Crystal  Symmetry  System  Functional  50% thermal conductivity accumulation frequency at 100 nm grain size [1/cm]  90% thermal conductivity accumulation frequency at 100 nm grain size [1/cm]
wurtzite BeS  P63mc  at 600 K  r²SCAN  202  285
AgSnTeO6  C2/c  at 600 K  r²SCAN  68  201
MgNi<sub>2</sub>AsO<sub>6</sub>  P1, No. 1  temp. 300 K  r2SCAN+U  118  243
HfSnS4  P2/m  at 300 K  r2SCAN+rVV10  59  131
Ba<sub>2</sub>CrNbO<sub>6</sub>  P6<sub>3</sub>/mmc, No. 194  temp. 300 K  r2SCAN+U  68  298
Mg2Ga2Se2S3  P-3m1  at 300 K  r2SCAN+rVV10  77  152
Mo2TeSeS2  P3m1  T/K = 300  r2SCAN+rVV10  102  163
cristobalite-type PON  I2<sub>1</sub>2<sub>1</sub>2<sub>1</sub>, No. 24  temp. 600 K  r²SCAN  166  407
ZnBeTe<sub>2</sub>  Pmn2<sub>1</sub>, No. 31  temp. 300 K  r2SCAN+rVV10  69  115
Al<sub>4</sub>SnS<sub>7</sub>  Pc, No. 7  temp. 600 K  r²SCAN  37  293
AuF  Pnma, No. 62  temp. 600 K  r2SCAN+rVV10  65  176
GeTeSe  C2/m, No. 12  temp. 600 K  r2SCAN+rVV10  60  104